First-principles data

AlZnAg6 in No. 123 was studied in r2SCAN, where its ΔE_f equals -0.01 eV atom⁻¹.

CrCdTe2 in No. 122 was studied in r2SCAN, where its magnetization M equals 1.00 μ_B/atom.

Within PBEsol, ScGa3Zn2O8 in No. 166 is found to have a K_0 of 177 GPa.

Within r2SCAN, In4PtRuSr2 in No. 38 is found to have a σ_abs/V for a small spherical nanoparticle in water at λ = 400–700 nm of 20 μm²/μm³ and a σ_abs/V for a small spherical nanoparticle in water at λ = 700–1350 nm of 6.4 μm²/μm³.

Ti4SiN2 in Cmcm was studied in r2SCAN, where its ΔE_f equals -1.43 eV atom⁻¹.

Rh2CuSr4O9 in No. 5 was studied in HSE06, where its computed direct gap E_g^dir equals 1.03 eV.

Within r2SCAN, Ir2ScO6 in No. 162 is found to have a ρλ figure of merit along the worst transport axis of 331 ×10⁻¹⁶ Ω m².

Pb2Ta5C3 in No. 166 was studied in PBEsol, where its density of states within about 0.2 eV of the Fermi energy equals 0.458 states/eV per atom.

Within r2SCAN, Ga12NiY4 in No. 229 is found to have a modulus of elasticity in shear of 58.0 GPa, a Young's modulus E of 142 GPa, a Poisson's coefficient ν of 0.22, a D_calc of 6.70 g/cc, a bulk modulus of 84.7 GPa and a universal anisotropy factor A_U of 0.01.

Pd15MnMg4 in No. 123 was studied in r2SCAN, where its 3d-projected local density of states at the Fermi level per eV per manganese atom equals 0.20 and its 4d-projected local density of states at the Fermi level per eV per palladium atom equals 0.97.

ScAgAl in P-62m was studied in r2SCAN, where its computed energy band gap equals 0.00 eV.

anti-CdI2-type dititanium oxide in No. 164 was studied in r2SCAN, where its volume equals 12.1 Å³/atom.

SnMnCu2SeS3 in No. 8 was studied in r2SCAN, where its second-order elastic constant C44 equals 33.2 GPa, its second-order elastic constant C55 equals 33.2 GPa, its second-order elastic constant C66 equals 13.4 GPa, its second-order elastic constant C15 equals -0.2 GPa, its second-order elastic constant C25 equals 0.4 GPa and its second-order elastic constant C35 equals 0.5 GPa.

Within r2SCAN+rVV10, PdSeO3 in P21/m (at 600 K) is found to have a lattice contribution to the thermal conductivity along a within one grain of size 100 nm of 4.2 W m⁻¹ K⁻¹, a lattice contribution to the thermal conductivity along b within one grain of size 100 nm of 4.2 W m⁻¹ K⁻¹ and a lattice thermal conductivity along the c axis within a single 100 nm grain of 1.3 W m⁻¹ K⁻¹.

Cu4Y3La in No. 123 was studied in r2SCAN, where its plasma energy equals 4.70 eV, its root-mean-square Fermi velocity equals 5.57 ×10⁵ m/s, its product of resistivity and mean free path equals 12.7 ×10⁻¹⁶ Ω m², its lowest free-carrier plasma energy equals 4.69 eV, its max. plasma freq. equals 4.71 eV and its resistivity scaling figure of merit ρλ for the best axis equals 12.6 ×10⁻¹⁶ Ω m².

Within r2SCAN, Co10FeB3 in No. 225 is found to have a K_0 of 224 GPa.